Calculated properties

Calculations on C on Ga's site next to S on N's site in wurtzite GaN (space group P63mc) with r²SCAN yield a double donor level (2+/1+) above E$_{v}$ of 1.85 eV.

Calculations on H in an interstitial position in Ag$_{2}$CdSe$_{3}$SiTe (space group Cm) with r2SCAN+rVV10 with HSE06 band edges yield a transition level (1+/1-) above E$_{v}$ of 0.77 eV and a transition level (1+/1-) below E$_{c}$ of 0.44 eV.

Calculations on an O vacancy in zinc oxide (space group P6$_{3}$mc) (Wyck. 2b, frac. coords. 1/3 2/3 0.29) with r2SCAN with HSE06 band edges (remark: further charges may be stable) yield a transition level (2+/0) above E$_{v}$ of 1.46 eV and a transition level (2+/0) below E$_{c}$ of 0.98 eV.

Calculations on Co at the Ti position in calcium titanium nitride (Ca$_{4}$TiN$_{4}$) (space group P-1) with HSE yield a double donor level (2+/1+) above E$_{v}$ of 0.07 eV, a double donor level (2+/1+) below E$_{c}$ of 2.41 eV, a donor level (1+/0) above E$_{v}$ of 0.66 eV, a donor level (1+/0) below E$_{c}$ of 1.82 eV, an acceptor level (0/1-) above E$_{v}$ of 1.35 eV and an acceptor level (0/1-) below E$_{c}$ of 1.14 eV.

Calculations on Ba at the Rb position in rubidium magnesium arsenide (Rb$_{2}$Mg$_{5}$As$_{4}$) (space group Cmcm) with r2SCAN+rVV10 with HSE06 band edges yield a donor level (1+/0) above E$_{v}$ of 2.09 eV and a donor level (1+/0) below E$_{c}$ of 0.02 eV.

Calculations on a Ga self-interstitial in indium gallium fluoride (In$_{2}$GaF$_{5}$) (space group C2/c) with HSE yield a transition level (3+/1+) above E$_{v}$ of 0.76 eV, a transition level (3+/1+) below E$_{c}$ of 2.15 eV, a donor level (1+/0) above E$_{v}$ of 2.01 eV, a donor level (1+/0) below E$_{c}$ of 0.90 eV, an acceptor level (0/1-) above E$_{v}$ of 2.04 eV and an acceptor level (0/1-) below E$_{c}$ of 0.87 eV.

With DD-RSH-CAM, we obtain for a S vacancy in beta-germanium disulfide (space group P2$_{1}$/c) (at (0.33, 0.03, 0.8) on a 4e lattice site) a transition level (2+/0) above E$_{v}$ of 1.10 eV, a transition level (2+/0) below E$_{c}$ of 3.29 eV, an acceptor level (0/1-) above E$_{v}$ of 3.56 eV, an acceptor level (0/1-) below E$_{c}$ of 0.82 eV, a double acceptor level (1-/2-) above E$_{v}$ of 3.65 eV and a double acceptor level (1-/2-) below E$_{c}$ of 0.74 eV.

With DD-RSH-CAM, we obtain for a Li vacancy in La$_{5}$Li$_{5}$N$_{12}$Si$_{4}$ (space group P-4b2) (8i position, fractional coordinates 0.12, 0.29, 0.14) (remark: further charges may be stable) an acceptor level (0/1-) above E$_{v}$ of 0.85 eV and an acceptor level (0/1-) below E$_{c}$ of 3.14 eV.

Calculations on F at the O position in sodium platinum titanium oxide (Na$_{4}$Pt$_{3}$TiO$_{8}$) (space group C2/m) (on the 8j site with fractional coordinates 0.04, 0.26, 0.32) with r2SCAN with HSE06 band edges yield a donor level (1+/0) above E$_{v}$ of 1.17 eV, a donor level (1+/0) below E$_{c}$ of 1.00 eV, an acceptor level (0/1-) above E$_{v}$ of 1.25 eV and an acceptor level (0/1-) below E$_{c}$ of 0.91 eV.

With r2SCAN with HSE06 band edges, we obtain for Mn at the Mg position in magnesium silicon phosphide (space group Pna2$_{1}$) (remark: further charges may be stable) an acceptor level (0/1-) above E$_{v}$ of 2.44 eV and an acceptor level (0/1-) below E$_{c}$ of 0.10 eV.

With PBE0, we obtain for Zn at the Al position neighboring C at the Al position in alpha-alumina (remark: C_Al–Zn_Al(-3) has rearranged away from the named sites; the host may rearrange around C_Al–Zn_Al(-3)) a triple acceptor level (2-/3-) above E$_{v}$ of 6.45 eV.

Calculations on Al at the Ge position in BaF$_{4}$GeO (space group Pbcm) with DD-RSH-CAM (remark: further charges may be stable) yield an acceptor level (0/1-) above E$_{v}$ of 3.33 eV and an acceptor level (0/1-) below E$_{c}$ of 5.97 eV.

With r2SCAN with HSE06 band edges, we obtain for interstitial H in BiCoSe (space group P213) a donor level (1+/0) above E$_{v}$ of 0.79 eV and a donor level (1+/0) below E$_{c}$ of 0.03 eV.

Calculations on H in an interstitial position in scheelite-type calcium tungstate with DD-RSH-CAM yield a donor level (1+/0) above E$_{v}$ of 4.96 eV, a donor level (1+/0) below E$_{c}$ of 2.38 eV, an acceptor level (0/1-) above E$_{v}$ of 5.79 eV and an acceptor level (0/1-) below E$_{c}$ of 1.55 eV.

Calculations on H in an interstitial position in pyrite-type magnesium ditelluride (space group Pa-3) with HSE yield a transition level (1+/1-) above E$_{v}$ of 0.80 eV and a transition level (1+/1-) below E$_{c}$ of 1.02 eV.

With PBE0, we obtain for Y at the Hf position neighboring La at the Hf position in HZO (space group Pc) (atomically ordered alloy) (remark: the host may rearrange around La_Hf–Y_Hf(+1)) a donor level (1+/0) above E$_{v}$ of 1.00 eV.